Simulation summary

* monoclinic Ir$_2$SbAsSe$_2$ in P2$_1$, ε = -2.25% along [001], all other strain components zero: HSE calculated electronic band gap 1.79 eV